At the r²SCAN+rVV10 level, Cs4IO5 [I4] shows a cell volume V (20 atoms) of 458.2 Å³ and a volume per atom of 22.91 Å³.
According to vdW-DF2, LiClO4 (lithium perchlorate) [Pnma, no. 62] has a unit cell volume of 296.9 Å³ and a number of atoms in the cell of 24.
According to PBE, HfTi2TaN4 [P3m1] has a unit cell volume (16 atoms) of 167.0 Å³.
According to r2SCAN, Co3 Mo1 Nb2 [R-3m, no. 166] has a volume of the conventional unit cell (hexagonal axes) of 244.1 Å³ and a number of formula units Z of 3.
At the r2SCAN level, CaPr3Ni4 [P-6m2] shows a volume of the conventional unit cell of 202.3 Å³ and a number of atoms in the cell of 8.
According to r²SCAN+rVV10, CrSb3Se6S2 [C2/m] has a unit cell volume (24 atoms) of 591.9 Å³.
At the PBE level, Hf1 Pd2 Si4 Ta1 [Pm, no. 6] shows a cell volume V of 128.6 Å³, a number of formula units Z of 1 and a volume per atom of 16.08 Å³.
According to rev-vdW-DF2, Bi1 Sb1 Se3 [R3m, no. 160] has a unit-cell volume (hexagonal axes) of 420.0 Å³ and a number of atoms in the cell of 15.
At the PBEsol level, Ge2 Nb1 Pd3 [P63/mmc, no. 194] shows a volume of the conventional unit cell of 181.9 Å³, a number of atoms in the cell of 12 and a volume per atom of 15.16 Å³.
According to MS-B86bl, Au1 Mg4 [I4/mmm, no. 139] has a conventional cell volume (Z = 2) of 210.3 Å³.
According to r2SCAN, La3Pt2Si3 [Cmcm] has a volume of the conventional unit cell of 746.2 Å³, a number of formula units Z of 4 and a volume per atom of 23.32 Å³.
According to r2SCAN, Cu1 Li1 Te1 [F-43m, no. 216] has a unit cell volume of 226.2 Å³ and a number of atoms in the cell of 12.